At the r²SCAN level, ordered Ba0.375Ca0.625 (P4mm, no. 99) shows a unit cell volume (8 atoms) of 410.6 Å³.

At the PBE level, B2 MgAu (Pm-3m, no. 221) shows a unit cell volume (2 atoms) of 36.00 Å³.

According to PBEsol, Ca5GeSi2 (I4/mcm, no. 140) has a unit cell volume (Z = 4) of 838.4 Å³.

According to r2SCAN+U, Sr3Fe2O5F2 (I4/mmm) has a unit cell volume (Z = 2) of 324.0 Å³.

According to PBEsol, NaLiTa2O6 (Immm) has a cell volume of 446.0 Å³ and a number of formula units Z of 4.

According to r2SCAN+U, Fe2O3 (Pbca, no. 61) has a volume of the unit cell of 400.4 Å³ and a number of atoms in the cell of 40.

According to r2SCAN+U, Mg6NiCrO8 (P4/mmm, no. 123) has a unit-cell volume (16 atoms) of 150.6 Å³.

At the r2SCAN+U level, RbCuCoF7 (Pc, no. 7) shows a conventional cell volume (Z = 2) of 270.8 Å³.

According to r2SCAN+rVV10, BrCl (P1) has a cell volume V of 427.3 Å³, a number of atoms in the cell of 14 and a volume per atom of 30.52 Å³.

At the PET-OMat-S (machine-learned potential) level, theta-Al2Cu (I4/mcm) shows a unit cell volume of 178.5 Å³, a number of formula units Z of 4 and a volume per atom of 14.87 Å³.

At the MACE-MPA-0 (machine-learned potential) level, La6Co2Pd (P-31c, no. 163) shows a unit cell volume of 598.2 Å³, a number of atoms in the cell of 18 and a volume per atom of 33.23 Å³.

At the r2SCAN+rVV10 level, Zr6TaIn3C6Bi2 (P3m1, no. 156) shows a cell volume of 314.6 Å³ and a number of atoms in the cell of 18.

At the MACE-MPA-0 (machine-learned potential) level, Ga3SbN3As (P3m1, no. 156) shows a conventional cell volume (8 atoms) of 129.0 Å³ and a volume per atom of 16.12 Å³.

According to rev-vdW-DF2, WZr2S4Se2 (P-6m2, no. 187) has a cell volume of 198.8 Å³ and a number of atoms in the cell of 9.

At the r²SCAN level, Mg3Cd3Se2Te4 (P3m1) shows a unit cell volume (12 atoms) of 383.9 Å³ and a volume per atom of 31.99 Å³.

According to r²SCAN, GeTe (Pm-3m) has a volume of the conventional unit cell (2 atoms) of 49.17 Å³.